Compound	Space group	Case	Functional	Remark	Energy of substitution [eV]
LaNi2In	Pmma	Pb substituting for In, 1 in 8	LDA	doubtful: it includes the strain energy of another functional's geometry	0.23